First-principles data

| crystal | space group | method | remark | result |
|---|---|---|---|---|
| manganese indium chromium oxide MnInCr₂O₆ | P1 | r2SCAN+U | - | heat capacity at constant volume (50 K) 16 J/(mol K); heat capacity at constant volume (100 K) 59 J/(mol K); heat capacity at constant volume (200 K) 141 J/(mol K); heat capacity at constant volume (298 K) 186 J/(mol K); heat capacity at constant volume (600 K) 230 J/(mol K); heat capacity at constant volume (1000 K) 242 J/(mol K) |
| Sc4CoAl3 | P4/mmm | r²SCAN | - | formation energy relative to the convex hull 0.0 meV atom⁻¹; cohesive energy per atom 4.41 eV/atom; DOS at E_F 0.36 per eV per atom; band value of the electronic specific heat coefficient 6.88 mJ/(mol K²); mass density 3.61 g cm⁻³ |
| lanthanum platinum gold phosphide La₂Pt₄AuP₃ | P-4m2 | r²SCAN | - | formation energy relative to the convex hull 178 meV atom⁻¹; cohesive energy per atom 5.38 eV/atom; DOS at E_F 0.50 per eV per atom; band value of the electronic specific heat coefficient 11.7 mJ/(mol K²); mass density 11.91 g cm⁻³; heat of formation with spin-orbit effects included -0.948 eV/atom |
| non-crystalline SnZnWOx (Sn:Zn:W = 65:22:13) | - | r2SCAN+rVV10 | a learned potential made the glass | S_vib(300 K) 2.45 k_B per atom; ZPVE 68.5 meV atom⁻¹ |